DFT results

crystal  space group  system  functional  result
InCl3  R-3  -  r2SCAN+rVV10 shifted to the HSE06 gap  onset of direct absorption at 1 per μm 5.10 eV; calculated onset above band gap 0.06 eV; onset of direct absorption at 10 per μm 5.48 eV; direct absorption at 589 nm 0.00 per μm; efficiency of an ideal solar cell 0.5 μm thick by direct absorption 0.0 %
P63mc MgTe(11-20) on P42/nmc ZrO2(001)  -  -  r2SCAN+rVV10 with HSE06 band edges  valence offset (film less substrate) 3.01 eV; conduction offset (film less substrate) 0.43 eV
Sr3Mg2Cu2P4  P-3m1  -  r2SCAN shifted to the HSE06 gap  refractive index at long wavelengths 2.92; electronic permittivity 8.55; refractive index at 589 nm 3.54; birefringence at long wavelengths 0.216; birefringence at 589 nm 0.502; onset of direct absorption at 1 per μm 1.87 eV
CaY3  -  (0001) thin film, about 11 Å thick ({0001} on the underlying hexagonal axes)  LDA+SOC  work function 3.30 eV